Calculated properties

Within DFT (r2SCAN), a (0001)-oriented surface of Ni₅As₄S₂ (space group P3̄m1, No. 164) (remark: on (0001), next to S) is found to have an E_a(H₂S(g) dissociative adsorption, r2SCAN) of 0.73 eV, an activation barrier E_a for H₂S(ads) dissociation calculated with the r2SCAN functional of 0.83 eV, a r2SCAN transition-state energy for H₂S dissociation of 0.73 eV and a dissociative chemisorption energy of H₂S with fragments on neighbouring sites at the r²SCAN level of 0.43 eV.